First-principles data

orthorhombic Cs₂MnSiO₄ (Cmc2₁)
functional: HSE06
computed energy gap: 4.03 eV